Computed values

r2SCAN+U predicts that ZnCoO(PO4) (P-1) has a total spin moment of 0.00 μB/formula unit.
optPBE-vdW gives Pu2O2S (P-3m1) (remark: other calculations of this phase find no net moment) a total spin moment of 10.0 μB/formula unit.
PBEsol+U gives NaCuF3 (Pnma) (remark: doubtful: the run may have ended in a false, metastable or unconverged electronic or spin state) a total spin moment of 0.00 μB/formula unit.
r2SCAN+U predicts that Mn5(AsF6)2F18 (P-1) has a total spin moment of 0.00 μB/formula unit.
DFT (r2SCAN) gives Pt3Cu (Cmmm) a total spin moment of 0.00 μB/formula unit.
DFT (r2SCAN) predicts that Ti3BeO (Cmcm) has a total spin moment of 0.00 μB/formula unit.
r2SCAN+rVV10 predicts that CuTe2Cl (P21/c) has a total spin moment of 0.00 μB/formula unit.
r2SCAN+D3(BJ) predicts that VPtS2Se2 (P3m1) (remark: another spin order may be lower) has a total spin moment of 1.08 μB/formula unit.
r2SCAN+rVV10 predicts that Cs3C14 (R-3) has a total spin moment of 0.00 μB/formula unit.
r2SCAN+U gives Zn2Al3CrO8 (R-3m) a total spin moment of 0.00 μB/formula unit.
DFT (r2SCAN) predicts that Fe3Ni (Cmmm) has a total spin moment of 8.80 μB/formula unit.
DFT (r2SCAN) predicts that CsCrAs2S7 (C2) (remark: not the ground state) has a total spin moment of 3.00 μB/formula unit.
r2SCAN+rVV10 gives NaAcTc2O6 (Pmn21) a total spin moment of 0.00 μB/formula unit.
vdW-DF3-opt2 gives TlBiCl6 (C2/m) a total spin moment of 0.00 μB/formula unit.
DFT (r2SCAN) predicts that spinel ZnIn2O4 has a total spin moment of 0.00 μB/formula unit.
DFT (r2SCAN) gives K2AgF4 (Cmce) a total spin moment of 1.00 μB/formula unit.
DFT (r2SCAN) gives Ti7GaN2 (Fm-3m) a total spin moment of 1.54 μB/formula unit.
r2SCAN+U gives BaZnTiF7 (P21/c) a total spin moment of 1.0 μB/formula unit.
DFT (r2SCAN) gives Sc2CuAl3 (R-3m) (remark: the magnetic order is undecided) a total spin moment of 0.00 μB/formula unit.
r2SCAN+rVV10 gives Ba2MgIr4Ge4 (Cmcm) a total spin moment of 0.00 μB/formula unit.
vdW-DF3-opt2 gives La4Ir2I3 (R-3m) a total spin moment of 0.00 μB/formula unit.
DFT (r2SCAN) gives ZnAl2Te4 (Cmc21) a total spin moment of 0.00 μB/formula unit.
hybrid DFT (HSE06) predicts that Ruddlesden-Popper Ba2PbO4 has a total spin moment of 0.00 μB/formula unit.
r2SCAN+rVV10 gives LiBa4W2N7 (P2/c) a total spin moment of 0.00 μB/formula unit.